Compound	Symmetry	Case	Functional	Remark	Result
R-3 CrGeTe3 (0001)/P-3m1 La2O3 (0001) stack	-	-	r²SCAN+rVV10	-	work of separation per unit area 0.43 J m⁻²; shortest interfacial contact distance 3.36 Å; interface dipole -0.10 eV
ordered Mg0.5Zn0.5Se	I-42d	selenium on the zinc site, growth conditions giving the lowest defect formation energy	r²SCAN+rVV10 with HSE06 band edges	further charges may be stable	formation energy with the Fermi level at midgap 1.75 eV